Calculated properties

- In17PaMo2TcO36 (P1): r²SCAN density 7.17 g/cm3, formation energy with respect to competing phases 36 meV atom⁻¹, cohesive energy (E_coh) 4.90 eV atom⁻¹
- a-Zr0.74Co0.26: r²SCAN (remark: a learned potential made the glass) density 6.995 g/cm3, average atomic coordination 12.373, average nearest-neighbor bond length 3.038 Å, formation energy per atom -0.031 eV atom⁻¹
- Mg8V15O29(BO3) (#1): r2SCAN+U density 4.11 g/cm3, formation energy with respect to competing phases 37 meV atom⁻¹
- Zn2InGa6 (P4/mmm): r²SCAN density 6.68 g/cm3
- AlSb: r²SCAN density 4.19 g/cm3, formation energy with respect to competing phases -270 meV atom⁻¹, cohesive energy (E_coh) 3.34 eV atom⁻¹; vs experiment: density 4.28 g/cm³, cohesive energy 3.6 eV per atom
- non-crystalline hafnium aluminum oxynitride (Al/(Hf+Al) = 0.42, N/(N+O) = 0.35): r2SCAN+rVV10 (remark: a learned potential made the glass) density 7.55 g/cm3
- amorphous Ge30As21Te27S22: r2SCAN+rVV10 (remark: a learned potential made the glass) density 4.544 g/cm3, Young modulus 23.180 GPa, average atomic coordination 2.813, average nearest-neighbor bond length 2.480 Å, formation energy per atom -0.032 eV atom⁻¹
- Ta2Ga2C (#194): r2SCAN+rVV10 density 11.18 g/cm3, formation energy with respect to competing phases 16 meV atom⁻¹, cohesive energy (E_coh) 6.56 eV atom⁻¹, total DOS at the Fermi energy 0.29 per eV per atom
- non-crystalline In0.66Zn0.16Ga0.11Sn0.07O1.46: r2SCAN+rVV10 (remark: a learned potential made the glass) density 6.56 g/cm3
- Ba2MgAu3As4 (P-4m2): r²SCAN density 8.41 g/cm3
- In3AlO6 (R3): r²SCAN density 6.74 g/cm3, formation energy with respect to competing phases 61 meV atom⁻¹, cohesive energy (E_coh) 4.92 eV atom⁻¹
- ScAg5 (P-62m): r²SCAN density 9.06 g/cm3, formation energy with respect to competing phases 56 meV atom⁻¹, cohesive energy (E_coh) 3.16 eV atom⁻¹, total DOS at the Fermi energy 0.56 per eV per atom
- La2FePd3As4 (P-4m2): r²SCAN density 8.13 g/cm3
- La4RuZn3 (#139): r²SCAN density 7.00 g/cm3
- non-crystalline Ge0.28Sb0.19Te0.28Se0.25: r2SCAN+rVV10 (remark: a learned potential made the glass) density 5.38 g/cm3
- GeVF5 (#15): r2SCAN+U density 3.68 g/cm3, formation energy with respect to competing phases 35 meV atom⁻¹
- La6IrIn2 (#189): r²SCAN density 7.21 g/cm3
- PrRe4Si2 (#65): r²SCAN density 12.99 g/cm3, total DOS at the Fermi energy 0.602 per eV per atom
- ThAl3 (#194): r²SCAN density 6.12 g/cm3, formation energy with respect to competing phases -36 meV atom⁻¹, cohesive energy (E_coh) 4.61 eV atom⁻¹, total DOS at the Fermi energy 0.55 per eV per atom; vs experiment: density 6.14 g/cm³ (hexagonal, powder, experimental density; X-ray density is identical)
- La2Pd3Al4Si (#115): r²SCAN density 6.20 g/cm3
- Sr3AuPO2 (#2), non-spin-polarized: r²SCAN density 6.07 g/cm3, cohesive energy (E_coh) 4.54 eV atom⁻¹
- RbTl2LaS3 (P21/m): r2SCAN+rVV10 density 5.34 g/cm3, cohesive energy (E_coh) 4.11 eV atom⁻¹
- AgBiMo4O14 (#79): r²SCAN density 4.65 g/cm3
- In6As5N (#157): r²SCAN density 5.775 g/cm3, avg. NN distance r_NN 2.442 Å, lattice parameter a 7.229 Å, cell length c 6.845 Å, mean separation ⟨d⟩ between nitrogen and its 4 closest neighbors 2.208 Å, mean separation ⟨d⟩ between arsenic and its 4 closest neighbors 2.643 Å
- YMn2O4 (#160): r²SCAN density 4.91 g/cm3, cohesive energy (E_coh) 5.82 eV atom⁻¹
- olivine LiNiPO4: r2SCAN+U density 3.88 g/cm3, formation energy with respect to competing phases -14 meV atom⁻¹
- Sr2CaIn2Sb4 (#12): r²SCAN density 5.260 g/cm3, avg. NN distance r_NN 3.017 Å, lattice parameter a 16.92 Å, lattice parameter b 4.595 Å, cell length c 7.942 Å, cell angle beta (conventional cell) 107.7 degrees
- Mg4ZnS5 (#160): r²SCAN density 2.433 g/cm3, avg. NN distance r_NN 2.413 Å, lattice parameter a 3.962 Å, cell length c 48.64 Å, average S-site bond length (4 nearest neighbors) 2.428 Å
- NiNb3S6 (P6322): r²SCAN density 5.04 g/cm3, formation energy with respect to competing phases -9 meV atom⁻¹, cohesive energy (E_coh) 5.36 eV atom⁻¹, total DOS at the Fermi energy 0.37 per eV per atom; vs experiment: density 5.15 g/cm³ (X-ray)
- Sc2Ni3Ru (P63/mmc): r²SCAN density 7.21 g/cm3
- Ca2FePtO6 (#14): r2SCAN+U density 6.23 g/cm3, formation energy with respect to competing phases 21 meV atom⁻¹, total DOS at the Fermi energy 0.50 per eV per atom
- Na2RbRhCl6 (#146): HSE density 2.665 g/cm3, avg. NN distance r_NN 2.530 Å, lattice parameter a 6.994 Å, cell length c 19.73 Å, average Rb-site bond length (6 nearest neighbors) 3.244 Å